According to HSE06, orthorhombic LaYPtGe (space group Amm2) has a cell volume V (8 atoms) of 197.2 Å³. At the r²SCAN level, orthorhombic Ni$_5$Ga$_3$Ge$_2$ (space group Cmcm) shows a cell volume V (Z = 4) of 511.2 Å³ and a volume per atom of 12.78 Å³. At the r2SCAN+D3(BJ)-ATM level, monoclinic HgTl$_2$SnI$_4$ (space group C2/m) shows a cell volume V of 618.3 Å³ and a number of formula units Z of 2. According to r2SCAN+rVV10, C34H28N6O2 (space group P-1) has a cell volume V (70 atoms) of 644.7 Å³ and a volume per atom of 9.210 Å³. According to r²SCAN, tetragonal Ag$_3$SbO$_4$ (space group P4$_1$22) has a cell volume V (32 atoms) of 446.4 Å³. At the MACE-MPA-0 (machine-learned potential) level, orthorhombic LaOsAl$_4$ (space group Pmma) shows a cell volume V (12 atoms) of 230.0 Å³ and a volume per atom of 19.17 Å³. At the rVV10 level, orthorhombic GaAlBN$_3$ (space group Amm2) shows a cell volume V of 295.8 Å³ and a number of atoms in the cell of 24. At the MACE-MPA-0 (machine-learned potential) level, monoclinic Pb$_5$Se$_5$S (space group C2/m) shows a cell volume V (Z = 2) of 658.7 Å³. At the Stillinger-Weber (force field) level, rhombohedral Zn$_7$S$_2$Te$_5$ (space group R3m) shows a cell volume V (hexagonal axes, 42 atoms) of 1086 Å³. At the r²SCAN level, monoclinic In$_2$GaAs$_2$Sb (space group C2/m) shows a cell volume V of 279.4 Å³ and a number of formula units Z of 2. According to MACE-MPA-0 (machine-learned potential), tetragonal BaCu$_2$O$_2$ (space group I4$_1$/amd) has a cell volume V (20 atoms) of 337.6 Å³ and a volume per atom of 16.88 Å³. At the r²SCAN level, Cs2AgLaCl6 (space group Fm-3m) shows a cell volume V (Z = 4) of 1324 Å³.